{"compound": "Pd2BiAs", "space_group": "R-3m", "method": "r2SCAN", "absorption cross section per unit volume of a small sphere in water from 400 to 700 nm [μm²/μm³]": 16, "absorption cross section per unit volume of a small sphere in water from 700 to 1350 nm [μm²/μm³]": 3.9}
{"compound": "BiHfTaO6", "space_group": "P-31c", "method": "r2SCAN", "⟨V_Bader⟩(Bi) [Å3]": 18.0, "⟨V_Bader⟩(Hf) [Å3]": 10.0, "⟨V_Bader⟩(Ta) [Å3]": 9.0, "⟨V_Bader⟩(O) [Å3]": 14.4}
{"compound": "Pa₃LiK₃Se₈", "space_group": "R3̄m, No. 166", "method": "r2SCAN+rVV10", "ΔH_f [eV/atom]": -1.58}
{"compound": "Ni₄N", "space_group": "Pm3̄m, No. 221", "system": "(111) surface plane, a half-occupied layer of N termination above 4 Ni", "method": "r2SCAN", "Δz of surface N (positive away from the slab center) [Å]": -0.33}
{"compound": "C₁₆H₂₂F₄I₂N₂", "space_group": "P1̄, No. 2", "method": "HSE06", "calculated bandgap [eV]": 4.73}
{"compound": "V₃O₁₀As", "space_group": "P4̄m2, No. 115", "method": "r2SCAN+rVV10 shifted to the HSE06 gap", "long-wavelength refractive index": 2.20, "optical permittivity ε_opt": 4.82, "n at 589 nm": 2.30, "Δn(λ → ∞)": 0.119, "Δn(589 nm)": 0.173, "ν_d": 15}
{"compound": "PtBa₄O", "space_group": "C2/c, No. 15", "method": "r2SCAN+rVV10", "V_zz at the O nucleus [×10²¹ V/m²]": 1.21, "EFG asymmetry (O)": 0.50, "magnitude of the O quadrupole coupling constant [MHz]": 0.747, "highest zero-field quadrupole resonance frequency of the O nuclei [MHz]": 0.215}
{"compound": "MgCdZn2Te3S", "space_group": "Cm", "method": "SevenNet-0+D3(BJ) (machine-learned potential)", "ΔH_f [eV/atom]": -0.58}
{"compound": "Ta₂YLaO₈", "space_group": "P2, No. 3", "system": "-2.4% equibiaxial strain in (001)", "method": "r2SCAN", "distance from Ta to its farthest first-shell neighbor [Å]": 2.255, "(001) out-of-plane strain [%]": 1.888}
{"compound": "InNi₄Y", "space_group": "F4̄3m, No. 216", "method": "LDA", "near-Fermi-level density of states (DOS, window half-width ≈ 0.4 eV) [states/eV per atom]": 0.783}
{"compound": "HfMgO₃", "space_group": "R3c, No. 161", "method": "r2SCAN shifted to the HSE06 gap", "long-wavelength refractive index": 1.91, "optical permittivity ε_opt": 3.65, "n at 589 nm": 1.94, "Δn(λ → ∞)": 0.037, "Δn(589 nm)": 0.039, "ν_d": 50}
{"compound": "monoclinic ZrS₃(001) with an antiperovskite Sr₃BiN(100) overlayer, coincidence cell 2", "method": "r2SCAN+rVV10 with HSE06 band edges", "valence-band edge of the film above that of the substrate [eV]": 1.73, "conduction-band edge of the film above that of the substrate [eV]": 0.491}
{"compound": "Ta₂Gd₂O₇Cl₂", "space_group": "C2/m, No. 12", "method": "r2SCAN", "V_zz at the Gd nucleus [×10²¹ V/m²]": 3.27, "EFG asymmetry (Gd)": 0.40, "magnitude of the Gd quadrupole coupling constant [MHz]": 101, "highest zero-field quadrupole resonance frequency of the Gd nuclei [MHz]": 51.6, "V_zz at the Ta nucleus [×10²¹ V/m²]": 13.8, "EFG asymmetry (Ta)": 0.01}
{"compound": "cinnabar (HgS)", "space_group": "P3221", "system": "interstitial S", "method": "r2SCAN+rVV10 with HSE06 band edges", "remark": "further charges may be stable", "trap level E_t − E_v (+2/0) [eV]": 0.68, "trap depth E_c − E_t (+2/0) [eV]": 1.53}
{"compound": "Ag(111) deposited on Sc₂Si₂O₇(111) (thortveitite structure)", "method": "r2SCAN+rVV10", "remark": "this method failed a lab check: a work of adhesion's change between two substrates", "W_sep [J m⁻²]": 0.600, "adhesion work (no more than twice the surface energy of the metal) [J m⁻²]": 0.596, "Young–Dupré contact angle [deg]": 121}
{"compound": "Al₂In₄Sr₃", "space_group": "Cm, No. 8", "method": "r2SCAN", "ΔH_f [eV/atom]": -0.49}
{"compound": "La4CoBi2", "space_group": "I4/mmm", "method": "r2SCAN+rVV10", "d_NN(La–Co) [Å]": 2.49, "d_NN(La–Bi) [Å]": 3.36}
{"compound": "Y₄BaS₆", "space_group": "Cmcm, No. 63", "method": "r2SCAN", "absorptive part of the interband relative permittivity at 0.5 eV": 5.9, "absorptive part of the interband relative permittivity at 0.75 eV": 3.9, "absorptive part of the interband relative permittivity at 1 eV": 6.7, "absorptive part of the interband relative permittivity at 1.25 eV": 4.8, "absorptive part of the interband relative permittivity at 1.5 eV": 4.3, "absorptive part of the interband relative permittivity at 2 eV": 2.2}
{"compound": "GaFe₂Sr₃O₉", "space_group": "P3̄m1, No. 164", "method": "r2SCAN+U", "Sr 4d projected DOS at the Fermi level (states/eV per Sr atom)": 0.010, "Fe 3d projected DOS at the Fermi level (states/eV per Fe atom)": 0.17, "Ga 4s projected DOS at the Fermi level (states/eV per Ga atom)": 0.006, "Ga 4p projected DOS at the Fermi level (states/eV per Ga atom)": 0.021, "O 2p projected DOS at the Fermi level (states/eV per O atom)": 0.36}
{"compound": "low-cristobalite AlPO₄", "space_group": "C222₁, No. 20", "method": "r2SCAN", "incompressibility [GPa]": 12, "experimental value": "AlPO4 (α-quartz type, P3121): bulk modulus = 29.3 GPa (298 K, adiabatic, Hill average from single-crystal constants, ultrasonic pulse)"}
{"compound": "GaZnAuTi", "space_group": "Pmmm, No. 47", "method": "r2SCAN", "calculated band-gap energy (incl. SOC) [eV]": 0.00}
{"compound": "majindeite (Mo₃Mg₂O₈)", "system": "at a temperature of 300 K", "method": "r2SCAN+U", "50% thermal conductivity accumulation frequency [cm^-1]": 84, "90% thermal conductivity accumulation frequency [cm^-1]": 156}
{"compound": "Sn₅BiSe₇", "space_group": "Cmcm, No. 63", "method": "r2SCAN+rVV10", "⟨V_Bader⟩(Bi) [Å3]": 25.6, "⟨V_Bader⟩(Sn) [Å3]": 22.4, "⟨V_Bader⟩(Se) [Å3]": 30.3}
{"compound": "beta-SrGeP₂O₈", "system": "-2.4% equibiaxial strain in (001)", "method": "DD-r2SCANH", "calculated minimum direct band gap [eV]": 8.953, "median optical excitation energy [eV]": 17.08}